Calculated properties

| Compound | Space group | System | Method | Remark | Result |
|---|---|---|---|---|---|
| tetragonal Ba2Ca2Bi2Se | I4/mmm, No. 139 | holes | HSE06 with spin–orbit coupling | - | (PF/τ)_max (300 K) 6.7 ×10¹⁰ W/(m K² s); (PF/τ)_max (600 K) 14 ×10¹⁰ W/(m K² s); (PF/τ)_max (900 K) 19 ×10¹⁰ W/(m K² s) |
| hexagonal strontium titanate | P63/mmc, No. 194 | - | r2SCAN shifted to the HSE06 gap | - | direct absorption edge (α = 1 μm⁻¹) 3.84 eV; calculated onset–gap separation (E_onset − E_gap) 0.50 eV; direct absorption edge (α = 10 μm⁻¹) 4.41 eV; direct contribution to the absorption coefficient at 589 nm 0.00 per μm; theoretical maximum power conversion efficiency of a 0.5 μm thick solar cell from direct absorption 0.4 % |
| rhombohedral Ca2PCl | R-3m, No. 166 | - | DFT-LDA | - | elastic modulus C13 26.50 GPa; elastic modulus C33 61.66 GPa; elastic modulus C44 27.13 GPa; Hill-averaged Poisson ratio 0.242; polycrystalline P-wave velocity 5.555 km/s; transverse acoustic velocity vT in polycrystalline form 3.239 km/s |
| hexagonal Zr6VTe2 | P-62m, No. 189 | - | r2SCAN meta-GGA | - | elastic constant C11 176 GPa; elastic constant C12 86.3 GPa; elastic constant C13 80.6 GPa; elastic constant C33 134 GPa; elastic constant C44 68.1 GPa |
| tetragonal FeCo4In5 | P4/mmm, No. 123 | - | GGA-PBEsol | - | cell length a 3.056 Å; unit cell dimension c 15.79 Å; ρ 9.745 g/cm3; mean NN distance 2.668 Å; minimum first-shell distance around Fe 2.738 Å; first-shell Fe bond distance (max.) 3.243 Å |
| triclinic Ba2VO2F5 | P-1, No. 2 | electrons | r2SCAN with spin–orbit coupling | The electrons are so heavy that they may hop rather than move in bands, which the calculation assumes | (PF/τ)_max (300 K) 1.4 ×10¹⁰ W/(m K² s); (PF/τ)_max (600 K) 0.89 ×10¹⁰ W/(m K² s); (PF/τ)_max (900 K) 0.70 ×10¹⁰ W/(m K² s) |
| tetragonal potassium chromium trifluoride | I4/mcm, No. 140 | - | r2SCAN+U | - | in-plane (ab) electron effective mass 11 m_0; electron effective mass along the c axis 1.3 m_0 |
| ZrPd2O6 | P-31m | +1% uniaxial strain along [1-100], other dimensions held | r2SCAN meta-GGA | without LO-TO splitting | highest phonon wavenumber at q = 0 (without LO–TO splitting) 716 1/cm |
| In0.3125Ga0.6875As/In0.8125Ga0.1875As0.9375P0.0625 on InP(110) | - | - | HSE06 with spin–orbit coupling | - | conduction band step from In0.3125Ga0.6875As to In0.8125Ga0.1875As0.9375P0.0625 0.006 eV; valence band step from In0.8125Ga0.1875As0.9375P0.0625 to In0.3125Ga0.6875As -0.040 eV; calculated band gap of In0.3125Ga0.6875As 0.537 eV; calculated band gap of In0.8125Ga0.1875As0.9375P0.0625 0.504 eV |
| HfCu2Ga3 | Cmmm | - | r2SCAN meta-GGA | - | Hf 5d partial density of states at the Fermi level per eV per Hf atom 0.66; Cu 3d partial density of states at the Fermi level per eV per Cu atom 0.12; Ga 4s partial density of states at the Fermi level per eV per Ga atom 0.038; Ga 4p partial density of states at the Fermi level per eV per Ga atom 0.23 |
| hexagonal YScZn | P63/mmc, No. 194 | - | r2SCAN meta-GGA | - | color coordinate L* 68; a* 3; CIE 1976 b* coordinate -1; chroma C* 4 |
| tetragonal ordered Cs0.5K0.5CaP | P4mm, No. 99 | - | DD-r2SCANH | - | calculated smallest direct gap 2.964 eV |
| Sn2BiSb | R-3m | - | r2SCAN+rVV10 | - | interband ε2 at 3 eV 3.5; interband ε2 at 5 eV 1.6 |
| trigonal Hf2NbC3 | P-3m1, No. 164 | - | PBEsol with spin–orbit coupling | - | Drude plasma frequency 4.7 eV; vF,rms 0.61 ×10⁶ m/s; total DOS at the Fermi level (both spins) 0.27 per eV per atom; total e–ph coupling constant 0.47; electron–phonon transport coupling constant λtr 0.54; phonon energy at which the cumulative transport electron-phonon coupling reaches half its total 27 meV |
| tetragonal Mo2Ag2Cu | I4mm, No. 107 | +1.6% uniaxial strain parallel to [001] | r2SCAN meta-GGA | - | cell length a 2.651 Å; unit cell dimension c 21.79 Å; ρ 10.22 g/cm3; mean NN distance 2.651 Å; minimum first-shell distance around Cu 2.651 Å; first-shell Cu bond distance (max.) 2.762 Å |
| rhombohedral Pt2Cu2Ge | R-3m, No. 166 | - | r2SCAN meta-GGA | - | bare plasma frequency ωpl 5.84 eV; rms electron group velocity at EF 9.65 ×10⁵ m/s; figure of merit ρ0λ 14.1 ×10⁻¹⁶ Ω m²; ωp,min 4.39 eV; largest principal plasma frequency 6.44 eV; electrical resistivity times electron mean free path (ρ·λ) for transport along the best axis 11.8 ×10⁻¹⁶ Ω m² |